Simulation summary

AsLaRh2Sn (space group P4/nmm) / DFT (r2SCAN) / mean ε2 over 800–2500 nm (interband only, no Drude term) 30
BaCuN (space group C2/c) / HSE06 with spin–orbit coupling / electrical conductivity per relaxation time σ/τ of the undoped material at 300 K 2.9e-05 ×10¹⁸ per Ω m s / electrical conductivity per relaxation time σ/τ of the undoped material at 600 K 0.018 ×10¹⁸ per Ω m s / electrical conductivity per relaxation time σ/τ of the undoped material at 900 K 0.21 ×10¹⁸ per Ω m s
wurtzite AlN (space group P63mc), As on N's site / DFT (r2SCAN) (remark: As_N can rearrange into a lower defect; at or just beyond a band edge in HSE06) / ε(0/-1) − Ev 5.09 eV
O7Sr3Zr2 (space group I4/mmm) / hybrid DFT (HSE06) / calculated band gap 4.75 eV
Bi2Ga4GeSe (space group I-42m) / r2SCAN+rVV10 / net magnetic moment μ 0.00 μ_B/atom
EuLaSbTe (space group P4/mmm) / r2SCANh / calculated minimum direct energy gap 0.20 eV / density 6.32 g/cc / energy relative to competing phases 32 meV atom⁻¹
Ba2O7SrTi2 (space group I4/mmm) / hybrid DFT (HSE06) / ion-clamped dielectric constant 4.60 / index of refraction 2.14 / optical birefringence 0.025 / reflectivity below the band gap 0.132 / electronic polarizability 21.7 Å³ per formula unit
Cu3S2Se2Ta (space group Cmm2), temperature: 600 K / DFT (r2SCAN) / median mean free path Λ of thermal energy carriers 37 nm / median speed of heat-carrying phonons 1.9 km s⁻¹ / median phonon lifetime (heat-carrying modes) 17 ps
C2Ti3 (space group P-3m1) / DFT (r2SCAN) / V/N 12.1 Å³ per atom
Cd2F8Si (space group C2/m) / hybrid DFT (HSE06) / calculated minimum direct energy gap 6.81 eV / calculated E_gap with SO coupling 6.13 eV
Ag3NbTaW (space group Pm) / PET-OMat-S (machine-learned potential) / lowest optical-branch frequency at the BZ center (negative for an imaginary mode) 12.40 1/cm
BaCa2F6 (space group C2/m) / r2SCAN shifted to the HSE06 gap / refractive index extrapolated to infinite wavelength 1.41 / ion-clamped dielectric constant 1.98 / RI at 589 nm 1.41 / static electronic birefringence 0.007 / optical birefringence at 589 nm 0.007 / Abbe number 92
K3LiNiO4 (space group C2/c) / r2SCAN+U / E_above_hull 57 meV atom⁻¹ / density 3.00 g/cc
CsRbSbTl (space group Imm2), (0 1 0) surface, 12.4 Å thick / DFT-PBEsol / γ_surf 0.19 J/m2
Sr2ZnO3 (space group Pnma) / DFT (r2SCAN) / static dielectric constant ε0 13.2
RbBrCl4 (space group P-1) / r2SCAN+rVV10 / E_above_hull 22 meV atom⁻¹ / cohesive energy (E_coh) 2.16 eV/atom / density 2.75 g/cc
BaHgS2 (space group Pmc21) / HSE06, corrected for spin-orbit coupling / calculated minimum direct energy gap 2.05 eV
Au2BaTe2 (space group I41/amd) / r2SCAN with spin–orbit coupling / electrical conductivity per relaxation time σ/τ of the undoped material at 600 K 4.6e-05 ×10¹⁸ per Ω m s / electrical conductivity per relaxation time σ/τ of the undoped material at 900 K 0.0045 ×10¹⁸ per Ω m s
amorphous zirconium yttrium oxynitride (Zr0.58Y0.42O0.858N0.621) / DFT (r2SCAN) (remark: a learned potential made the glass) / DC dielectric constant 23.9
Fe4O11Sr4 (space group Pnnm) / r2SCAN+U shifted to the HSE06 gap / calculated absorption onset energy minus bandgap 0.09 eV / photon energy at which the direct absorption coefficient reaches 10 μm⁻¹ 1.08 eV / optical absorption coefficient for vertical transitions at a wavelength of 589 nm 19 per μm / ideal solar cell efficiency for a 0.5 μm thick absorber with direct absorption only 20.3 %
K4P2PdS8 (space group P-1), electrons / r2SCAN with spin–orbit coupling / thermoelectric power (TEP) at 900 K with doping of 1e+18 per cubic centimetre -714 μV K⁻¹ / thermoelectric power (TEP) at 900 K with doping of 1e+19 per cubic centimetre -516 μV K⁻¹ / thermoelectric power (TEP) at 900 K with doping of 1e+20 per cubic centimetre -316 μV K⁻¹ / thermoelectric power (TEP) at 900 K with doping of 1e+21 per cubic centimetre -107 μV K⁻¹
AgSe2Sm (space group R-3m) / DFT-PBEsol / formation energy per atom -1.07 eV/atom
F2O2PRb (space group Pnma) / DFT (r2SCAN) / centroid of the Rb-projected phonon DOS 75 1/cm / centroid of the P-projected phonon DOS 631 1/cm / centroid of the O-projected phonon DOS 480 1/cm / centroid of the F-projected phonon DOS 332 1/cm
Se4Sn2Zr (space group Pbam) / r2SCAN+rVV10 / V/N 28.5 Å³ per atom